r2SCAN run on Ba2YNbO6 [Fm-3m], (100) surface, ending in O over 2 Ba, from the bulk band edges finished: surface electron affinity (EA) = 0.8 eV